We ran r2SCAN+rVV10 with HSE06 band edges on LaGaTe$_2$ [P2$_1$/m, no. 11] and found that its E$_C$ − E$_F$ at the n-type dopability limit is 0.49 eV. We ran r2SCAN with HSE06 band edges on MgCrO4 [Cmcm] (remark: only lower bounds) and found that its E$_C$ − E$_F$ at the n-type dopability limit is -0.18 eV.